{"formula": "trigonal Y2HgO4", "sg": "#164", "case": "temperature: 300", "xc": "hybrid DFT (HSE06)", "lattice part of the thermal conductivity parallel to c at room temperature (Boltzmann transport theory, HSE06 hybrid DFT) [W/m-K]": 6.00}
{"formula": "orthorhombic ZnGaRhO4", "sg": "#74", "case": "temperature: 300", "xc": "hybrid DFT (HSE06)", "lattice part of the thermal conductivity parallel to c at room temperature (Boltzmann transport theory, HSE06 hybrid DFT) [W/m-K]": 34.69}